Calculated properties

According to DFT (r2SCAN), Ba1 Ga3 Pt5 [Cmcm] has an optical absorption per unit volume of a small spherical particle in water between 400 and 700 nm of 19 μm²/μm³ and an optical absorption per unit volume of a small spherical particle in water between 700 and 1350 nm of 5.7 μm²/μm³.
At the DFT (r2SCAN) level, Y10Ga3Te3 [P-62m] shows an optical absorption per unit volume of a small spherical particle in water between 400 and 700 nm of 19 μm²/μm³ and an optical absorption per unit volume of a small spherical particle in water between 700 and 1350 nm of 6.2 μm²/μm³.
At the DFT (r2SCAN) level, Bi1 C2 S1 Zr4 [P6̄m2] shows an optical absorption per unit volume of a small spherical particle in water between 400 and 700 nm of 20 μm²/μm³ and an optical absorption per unit volume of a small spherical particle in water between 700 and 1350 nm of 5.0 μm²/μm³.
According to DFT (r2SCAN), As1 Pd4 Sb1 [Cmc2₁] has an optical absorption per unit volume of a small spherical particle in water between 400 and 700 nm of 19 μm²/μm³ and an optical absorption per unit volume of a small spherical particle in water between 700 and 1350 nm of 4.4 μm²/μm³.
At the DFT (r2SCAN) level, B2 Mn1 W2 [Immm] shows an optical absorption per unit volume of a small spherical particle in water between 400 and 700 nm of 13 μm²/μm³ and an optical absorption per unit volume of a small spherical particle in water between 700 and 1350 nm of 4.6 μm²/μm³.
According to DFT (r2SCAN), Al3 Au1 Sr1 [I4mm] has an optical absorption per unit volume of a small spherical particle in water between 400 and 700 nm of 16 μm²/μm³ and an optical absorption per unit volume of a small spherical particle in water between 700 and 1350 nm of 6.0 μm²/μm³.
According to DFT (r2SCAN), Al4 Ir1 La1 Si2 [P4/mmm] has an optical absorption per unit volume of a small spherical particle in water between 400 and 700 nm of 13 μm²/μm³ and an optical absorption per unit volume of a small spherical particle in water between 700 and 1350 nm of 4.9 μm²/μm³.
According to DFT (r2SCAN), Ca2 Ni3 Pt1 Sn4 [P4̄m2] has an optical absorption per unit volume of a small spherical particle in water between 400 and 700 nm of 27 μm²/μm³ and an optical absorption per unit volume of a small spherical particle in water between 700 and 1350 nm of 5.7 μm²/μm³.
According to DFT (r2SCAN), Al1 Ga4 Ni3 Y2 [P4̄m2] has an optical absorption per unit volume of a small spherical particle in water between 400 and 700 nm of 21 μm²/μm³ and an optical absorption per unit volume of a small spherical particle in water between 700 and 1350 nm of 6.2 μm²/μm³.
According to DFT (r2SCAN), Ga1 Rh2 Si1 [P4/mmm] has an optical absorption per unit volume of a small spherical particle in water between 400 and 700 nm of 15 μm²/μm³ and an optical absorption per unit volume of a small spherical particle in water between 700 and 1350 nm of 6.0 μm²/μm³.
At the DFT (r2SCAN) level, Mn2 Se2 Te1 [Immm] shows an optical absorption per unit volume of a small spherical particle in water between 400 and 700 nm of 27 μm²/μm³ and an optical absorption per unit volume of a small spherical particle in water between 700 and 1350 nm of 11 μm²/μm³.
At the r²SCAN+rVV10 level, Hg3Ga2I2 [P2/m] shows an optical absorption per unit volume of a small spherical particle in water between 400 and 700 nm of 17 μm²/μm³ and an optical absorption per unit volume of a small spherical particle in water between 700 and 1350 nm of 3.9 μm²/μm³.
According to DFT (r2SCAN), Ga1 Ta2 V3 [R3̄m] has an optical absorption per unit volume of a small spherical particle in water between 400 and 700 nm of 12 μm²/μm³ and an optical absorption per unit volume of a small spherical particle in water between 700 and 1350 nm of 4.5 μm²/μm³.
At the r²SCAN+rVV10 level, strontium subnitride (Sr₂N) [P3̄m1] shows an optical absorption per unit volume of a small spherical particle in water between 400 and 700 nm of 12 μm²/μm³ and an optical absorption per unit volume of a small spherical particle in water between 700 and 1350 nm of 15 μm²/μm³.
According to r²SCAN+rVV10, In1 Se1 Y2 [Cmcm] has an optical absorption per unit volume of a small spherical particle in water between 400 and 700 nm of 25 μm²/μm³ and an optical absorption per unit volume of a small spherical particle in water between 700 and 1350 nm of 9.9 μm²/μm³.
At the DFT (r2SCAN) level, La3Mg2Zn7 [R-3m] shows an optical absorption per unit volume of a small spherical particle in water between 400 and 700 nm of 18 μm²/μm³ and an optical absorption per unit volume of a small spherical particle in water between 700 and 1350 nm of 4.4 μm²/μm³.
According to DFT (r2SCAN), La1 Ni1 Rh2 Sc2 Sn3 [Amm2] has an optical absorption per unit volume of a small spherical particle in water between 400 and 700 nm of 12 μm²/μm³ and an optical absorption per unit volume of a small spherical particle in water between 700 and 1350 nm of 4.2 μm²/μm³.
At the DFT (r2SCAN) level, Ba2Au5Ga2 [P4/mmm] shows an optical absorption per unit volume of a small spherical particle in water between 400 and 700 nm of 22 μm²/μm³ and an optical absorption per unit volume of a small spherical particle in water between 700 and 1350 nm of 8.0 μm²/μm³.
According to DFT (r2SCAN), Ga1 Mg2 Ru1 Sr1 [P4/mmm] has an optical absorption per unit volume of a small spherical particle in water between 400 and 700 nm of 16 μm²/μm³ and an optical absorption per unit volume of a small spherical particle in water between 700 and 1350 nm of 12 μm²/μm³.
According to DFT (r2SCAN), MgTa4Ir5 [P4/mmm] has an optical absorption per unit volume of a small spherical particle in water between 400 and 700 nm of 10 μm²/μm³ and an optical absorption per unit volume of a small spherical particle in water between 700 and 1350 nm of 7.4 μm²/μm³.
At the DFT (r2SCAN) level, Co2 Ge1 S4 [Fd3̄m] shows an optical absorption per unit volume of a small spherical particle in water between 400 and 700 nm of 16 μm²/μm³ and an optical absorption per unit volume of a small spherical particle in water between 700 and 1350 nm of 9.3 μm²/μm³.
According to DFT (r2SCAN), La1 Rh6 Si4 [P6̄m2] has an optical absorption per unit volume of a small spherical particle in water between 400 and 700 nm of 13 μm²/μm³ and an optical absorption per unit volume of a small spherical particle in water between 700 and 1350 nm of 4.1 μm²/μm³.
According to DFT (r2SCAN), Al1 Au4 In1 [C2/m] has an optical absorption per unit volume of a small spherical particle in water between 400 and 700 nm of 17 μm²/μm³ and an optical absorption per unit volume of a small spherical particle in water between 700 and 1350 nm of 2.6 μm²/μm³.
At the DFT (r2SCAN) level, Ge1 In5 La6 [Cmmm] shows an optical absorption per unit volume of a small spherical particle in water between 400 and 700 nm of 18 μm²/μm³ and an optical absorption per unit volume of a small spherical particle in water between 700 and 1350 nm of 5.4 μm²/μm³.
At the DFT (r2SCAN) level, Ga2 Pd1 Pt2 [C2/m] shows an optical absorption per unit volume of a small spherical particle in water between 400 and 700 nm of 20 μm²/μm³ and an optical absorption per unit volume of a small spherical particle in water between 700 and 1350 nm of 4.9 μm²/μm³.
At the r²SCAN+rVV10 level, Pd1 Sr1 Te3 Zr1 [P2₁/m] shows an optical absorption per unit volume of a small spherical particle in water between 400 and 700 nm of 10 μm²/μm³ and an optical absorption per unit volume of a small spherical particle in water between 700 and 1350 nm of 2.5 μm²/μm³.
According to DFT (r2SCAN), Ag2 Al1 Ga4 [R3̄m] has an optical absorption per unit volume of a small spherical particle in water between 400 and 700 nm of 5.3 μm²/μm³ and an optical absorption per unit volume of a small spherical particle in water between 700 and 1350 nm of 1.9 μm²/μm³.
At the DFT (r2SCAN) level, Bi1 Mg1 Ru1 [P4/nmm] shows an optical absorption per unit volume of a small spherical particle in water between 400 and 700 nm of 12 μm²/μm³ and an optical absorption per unit volume of a small spherical particle in water between 700 and 1350 nm of 5.8 μm²/μm³.
According to DFT (r2SCAN), Au1 La2 Pt4 Sn3 [P4̄m2] has an optical absorption per unit volume of a small spherical particle in water between 400 and 700 nm of 20 μm²/μm³ and an optical absorption per unit volume of a small spherical particle in water between 700 and 1350 nm of 7.1 μm²/μm³.
At the DFT (r2SCAN) level, URe2 [Cmcm] shows an optical absorption per unit volume of a small spherical particle in water between 400 and 700 nm of 9.0 μm²/μm³ and an optical absorption per unit volume of a small spherical particle in water between 700 and 1350 nm of 2.8 μm²/μm³.
According to DFT (r2SCAN), Pt1 Rh1 Ta1 Ti1 [I4̄m2] has an optical absorption per unit volume of a small spherical particle in water between 400 and 700 nm of 10 μm²/μm³ and an optical absorption per unit volume of a small spherical particle in water between 700 and 1350 nm of 4.4 μm²/μm³.
According to DFT (r2SCAN), Hf1 Ru1 Ti2 [P4/mmm] has an optical absorption per unit volume of a small spherical particle in water between 400 and 700 nm of 11 μm²/μm³ and an optical absorption per unit volume of a small spherical particle in water between 700 and 1350 nm of 4.5 μm²/μm³.